Simulation summary

| compound | method | remark | AF thermal conductivity at 600 K [W/m-K] |
|---|---|---|---|
| melt-quenched amorphous silicon yttrium oxynitride (Si0.94Y0.06O0.826N0.763) | r²SCAN+rVV10 | a learned potential made the glass; this method failed its lab check; its conductivities tend to be low | 1.32 |
| melt-quenched amorphous aluminum hafnium silicon oxynitride (Al0.59Hf0.26Si0.15O0.999N0.47) | r²SCAN+rVV10 | a learned potential made the glass; this method failed its lab check; its conductivities tend to be low | 1.18 |